SrCdO₂ (space group R3̄m), carriers: electrons, per-atom: 0.1 | DFT (PBEsol) | superconducting Tc for n-type doping of 0.1 electrons/atom: 12.8 K | superconducting critical temperature Tc at an electron doping of 0.1 per atom (anisotropic theory): 12.5 K | electron-phonon coupling strength with 0.1 extra electrons per atom: 0.96 | α²F-weighted log-average phonon energy with 0.1 extra electrons per atom: 17.0 meV